Calculated properties

We ran r²SCAN on a (110)-oriented C15 HfCo2 surface (space group #227) (top layer HfCo, then Co) and found that its work function is 3.73 eV.
When the (100) surface of MnP-type FeAs (space group Pnma) (ending in half a plane of Fe over As) is calculated with r²SCAN, the work function is 4.27 eV.
We ran GGA-PBEsol on the (0001) surface of PtAs (space group P-3m1) and found that its work function is 4.44 eV.
We ran r²SCAN on the (110) surface of PdPb2 (space group I4/mcm) (ending in half a plane of Pb over Pb) and found that its work function is 3.93 eV.
When a (010)-oriented orthorhombic VRh2Zn surface (space group #47) (top layer 2 Rh, then Zn) is calculated with r²SCAN, the work function is 4.21 eV.
When a (10-11)-oriented α-IrSn4 surface (top layer Sn (out of 4 Sn), then Sn) is calculated with r²SCAN, the work function is 4.07 eV.
When a (10-10)-oriented hexagonal TaGe2 surface (space group #180) is calculated with r²SCAN, the work function is 4.27 eV.
We ran r²SCAN on a (01-11)-oriented trigonal Mn2Ru4N surface (space group #164) and found that its work function is 4.47 eV.
When a (0001)-oriented rhombohedral InSnTe2 surface (space group #166) is calculated with r2SCAN+rVV10, the work function is 4.01 eV.
When the (100) surface of Ti2NiP (space group P21/m) (9.1 Å film) is calculated with r2SCAN+rVV10, the work function is 4.35 eV.
When a (100)-oriented tetragonal Mg2LaPd2 surface (space group #139) (film 10.3 angstroms in thickness) is calculated with vdW-DF3-opt2, the work function is 3.71 eV.
We ran r²SCAN on the (100) surface of SrPtAl2 (space group Cmcm) (ending in SrPtAl2 over SrPtAl2) and found that its work function is 4.02 eV.
We ran r²SCAN on a (11-22)-oriented trigonal Hf6O surface (space group #163) and found that its work function is 3.88 eV.
When a (111)-oriented cubic VRu3 surface (space group #221) (film 6.5 angstroms in thickness) is calculated with r²SCAN, the work function is 4.83 eV.
When a (101)-oriented tetragonal HfZr2Ga2 surface (space group #127) (film 11.5 angstroms in thickness) is calculated with MS-PBEl, the work function is 3.57 eV.
We ran v2-sregTM on a (101)-oriented tetragonal PtIn4 surface (space group #125) (film 8.5 angstroms in thickness) and found that its work function is 4.24 eV.
When the (01-12) surface of CaSc3(BO3)4 (space group R32) (ending in O over O and CaScB2O2) is calculated with r²SCAN, the work function is 6.02 eV.
When the (21-30) surface of La5Ru19P12 (space group P-62m) (ending in LaRu over RuP) is calculated with r²SCAN, the work function is 3.68 eV.
We ran r²SCAN on a (0001)-oriented trigonal Pt2In3 surface (space group #164) (top layer In, then Pt) and found that its work function is 4.13 eV.
When a (001)-oriented monoclinic Sc8CoNi2 surface (space group #12) (top layer half a plane of Sc, then Sc and Co) is calculated with r²SCAN, the work function is 2.89 eV.
When the (112) surface of BaAu2InSn (space group P4/nmm) (ending in AuIn over Ba2Au2Sn2) is calculated with r²SCAN, the work function is 3.54 eV.
When a (001)-oriented tetragonal Ta2Ru3Cd2 surface (space group #139) is calculated with r²SCAN, the work function is 3.25 eV.
When a (21-34)-oriented rhombohedral Ca3RuO6 surface (space group #148) (top layer Ca3O6, then 2 Ru) is calculated with r²SCAN, the work function is 4.77 eV.
We ran r²SCAN on a (102)-oriented tetragonal Mn5BeB2 surface (space group #140) and found that its work function is 4.51 eV.
We ran r²SCAN on a (10-11)-oriented TiMo2AlC2 MAX phase surface (top layer Al (out of AlC), then Mo, Mo, C (out of AlC), Ti, C, AlC and Mo) and found that its work function is 4.15 eV.
When a (111)-oriented cubic MnRhSb surface (space group #216) (top layer Mn, then Rh) is calculated with r²SCAN, the work function is 3.68 eV.
We ran r²SCAN on a (101)-oriented tetragonal SrRh2Sn2 surface (space group #139) (film 12.3 angstroms in thickness) and found that its work function is 4.23 eV.
When the (10-11) surface of D019 Co3Pt (space group P63/mmc) (ending in 2 Co over CoPt) is calculated with r²SCAN, the work function is 4.48 eV.
When a (11-20)-oriented rhombohedral Ba2CaBiO6 surface (space group #148) (film 9.2 angstroms in thickness) is calculated with GGA-PBEsol, the work function is 5.96 eV.
We ran r²SCAN on a (001)-oriented orthorhombic NiSnTe surface (space group #31) (top layer half a plane of Ni, then Te) and found that its work function is 4.79 eV.
We ran GGA-PBEsol on the (210) surface of LuRh2Pb (space group Fm-3m) and found that its work function is 3.73 eV.
When a (001)-oriented tetragonal InSn2 surface (space group #139) (film 7.4 angstroms in thickness) is calculated with HSE, the work function is 3.99 eV.